| Formula | Symmetry | Functional | Result |
|---|---|---|---|
| Ba3AsO | Pm-3m | r²SCAN | conventional cell volume (5 atoms) 148.5 Å³ |
| Mg2Fe2Se5 | C2/m | r²SCAN+rVV10 | conventional cell volume (Z = 2) 373.5 Å³ |